{"formula": "molybdenite (molybdenum(IV) sulfide)", "sg": "P6_3/mmc", "case": "Se_S–v_S pair", "xc": "hybrid DFT (HSE06)", "remark": "Se_S–v_S(-1) has its parts in two layers; shallow levels aren't counted", "minimum stable charge [e]": -1}
{"formula": "SnPbSe2", "sg": "P6_3mc", "xc": "BEEF-vdW", "E_f [eV/atom]": -0.42}
{"formula": "Ba3OTe2", "sg": "Pnma", "case": "at 600 K", "xc": "r2SCAN+rVV10", "third-order force as a percentage of the second-order force for classical thermal displacements": 27, "4ph percentage of the scattering rate of heat-carrying modes": 13, "percentage of κ_lat carried by phonon coherences": 25}
{"formula": "Sr2GaRhO5", "sg": "Cmc2_1", "xc": "DFT (r2SCAN)", "Ga-site Vzz [×10²¹ V/m²]": 6.37, "Ga-site field-gradient asymmetry parameter": 0.91, "modulus of the gallium nuclear quadrupole coupling e²Qq/h [MHz]": 26.3, "highest NQR transition frequency for Ga [MHz]": 14.9, "Rh-site Vzz [×10²¹ V/m²]": -2.50, "Rh-site field-gradient asymmetry parameter": 0.42}
{"formula": "RaZnAm2O5", "sg": "I4/mcm", "xc": "DFT (r2SCAN)", "Ra-site Vzz [×10²¹ V/m²]": -15.3, "Ra-site field-gradient asymmetry parameter": 0.55, "Zn-site Vzz [×10²¹ V/m²]": -6.16, "Zn-site field-gradient asymmetry parameter": 0.26, "modulus of the zinc nuclear quadrupole coupling e²Qq/h [MHz]": 18.2, "highest NQR transition frequency for Zn [MHz]": 5.38}
{"formula": "CdI", "sg": "R3m", "case": "bands: hse06, direction: fastest, kelvin: 300, field: 100, length: 50", "xc": "ensemble Monte Carlo (on r2SCAN's valleys corrected by HSE06)", "electron vd,max [10⁷ cm/s]": 0.56, "electric field to reach 90% of the maximum electron drift velocity [kV/cm]": 25, "electric field at peak electron drift velocity [kV/cm]": 35, "electron velocity roll-off from the peak field Ep to 2E_p [%]": 25, "electron drift velocity vd at E = 100 kV/cm [10⁷ cm/s]": 0.35, "electron ⟨E⟩ at 100 kV/cm [eV]": 0.403}
{"formula": "Sr2CoGaO5", "sg": "Cmc2_1", "xc": "r2SCAN+U", "mean atomic volume [A^3/atom]": 13.0}
{"formula": "BaSrBiInO6", "sg": "P4_2/nnm", "xc": "DFT (r2SCAN)", "In 5s PDOS per atom integrated over occupied states": 0.5, "band center ε_5s − E_VBM of occupied In states [eV]": -5.22, "In 5p PDOS per atom integrated over occupied states": 0.7, "band center ε_5p − E_VBM of occupied In states [eV]": -2.95, "O 2p PDOS per atom integrated over occupied states": 5.1, "band center ε_2p − E_VBM of occupied O states [eV]": -1.49}
{"formula": "Mn2RuIr", "sg": "P4/mmm", "xc": "DFT (r2SCAN)", "C11 [GPa]": 345, "C12 [GPa]": 114, "C13 [GPa]": 169, "C33 [GPa]": 275, "C44 [GPa]": 187, "C66 [GPa]": 164}
{"formula": "BaYAg2", "sg": "P4/mmm", "xc": "DFT (r2SCAN)", "bulk modulus K [GPa]": 42}
{"formula": "barium ferrate", "sg": "Pnma", "xc": "r2SCAN+U", "energy above the convex hull [meV/atom]": 122, "ρ [g/cm^3]": 4.69}
{"formula": "Ba3Y4O9", "sg": "R3", "xc": "DFT (PBEsol)", "static dielectric constant": 23.4}
{"formula": "YAl26B54", "sg": "P6/mmm", "xc": "DFT (r2SCAN)", "net spin moment [μB/atom]": 0.00}
{"formula": "BaSr2Hf2O7", "sg": "I4/mmm", "xc": "r2SCAN shifted to the HSE06 gap", "real part of the refractive index at 589 nm with the electric field perpendicular to c": 1.96, "c-axis refractive index at 589 nm": 1.99}
{"formula": "Rh2WGa", "sg": "P4/mmm", "xc": "DFT (r2SCAN)", "volume-normalized absorption cross section of a small nanosphere in water (400–700 nm) [μm²/μm³]": 11, "volume-normalized absorption cross section of a small nanosphere in water (700–1350 nm) [μm²/μm³]": 3.9}
{"formula": "P4_12_12 SiO2 (001) on a Fm-3m TiN (100) substrate", "xc": "r2SCAN+rVV10", "remark": "this method missed its lab check", "out-of-plane static permittivity of the film's bulk crystal": 3.85, "clamped-ion bulk permittivity of the film material in the film thickness direction": 2.24}